Calculated properties

NaGdGeO4 [Pnma] | r²SCAN | molar heat capacity at constant volume at 50 K: 24.5 J/(mol K) | molar heat capacity at constant volume at 100 K: 65.1 J/(mol K) | molar heat capacity at constant volume at 200 K: 112.7 J/(mol K) | molar heat capacity at constant volume at 298 K: 136.5 J/(mol K) | molar heat capacity at constant volume at 600 K: 162.4 J/(mol K) | molar heat capacity at constant volume at 1000 K: 170.1 J/(mol K)
MgZnSe2 [P3m1] | r2SCAN+rVV10 | molar heat capacity at constant volume at 50 K: 31.2 J/(mol K) | molar heat capacity at constant volume at 100 K: 61.2 J/(mol K) | molar heat capacity at constant volume at 200 K: 85.6 J/(mol K) | molar heat capacity at constant volume at 298 K: 92.8 J/(mol K) | molar heat capacity at constant volume at 600 K: 98.0 J/(mol K) | molar heat capacity at constant volume at 1000 K: 99.2 J/(mol K)
Mn2TiO6 [P-31m, trigonal] | r2SCAN+U | molar heat capacity at constant volume at 50 K: 7.2 J/(mol K) | molar heat capacity at constant volume at 100 K: 40.5 J/(mol K) | molar heat capacity at constant volume at 200 K: 114.3 J/(mol K) | molar heat capacity at constant volume at 298 K: 158.4 J/(mol K) | molar heat capacity at constant volume at 600 K: 204.3 J/(mol K) | molar heat capacity at constant volume at 1000 K: 216.9 J/(mol K)
wakefieldite (YVO4) | r²SCAN | molar heat capacity at constant volume at 50 K: 15.0 J/(mol K) | molar heat capacity at constant volume at 100 K: 48.6 J/(mol K) | molar heat capacity at constant volume at 200 K: 90.0 J/(mol K) | molar heat capacity at constant volume at 298 K: 110.4 J/(mol K) | molar heat capacity at constant volume at 600 K: 135.6 J/(mol K) | molar heat capacity at constant volume at 1000 K: 144.0 J/(mol K) [lab value: heat capacity = 115 J/(mol K) (zircon, 298 K)]